First-principles data

When Sc3Ni6Ga2 (Im-3m) is calculated with r²SCAN, the ΔE_f is -0.57 eV per atom. We ran r2SCAN+U on VAs2O7 (P21) and found that its F_vib(50 K) is 78 meV/atom, its F_vib(100 K) is 77 meV/atom, its F_vib(200 K) is 68 meV/atom, its F_vib(298 K) is 53 meV/atom, its F_vib(600 K) is -27 meV/atom and its F_vib(1000 K) is -187 meV/atom. When CoAs2O4 (P4_2/m) is calculated with r2SCAN+U, the shear modulus of elasticity is 26.7 GPa, the modulus of elasticity is 70.6 GPa, the Poisson ratio is 0.32, the calculated density is 4.56 g/cm³, the bulk modulus (K) is 65.1 GPa and the universal anisotropy index (5G_V/G_R + K_V/K_R − 6) is 3.6. When Pb4SbP3 (P-3) is calculated with r2SCAN+rVV10, the calculated density is 7.08 g/cm³, the energy relative to the most stable decomposition products is 3 meV/atom and the atomization energy per atom is 3.27 eV per atom.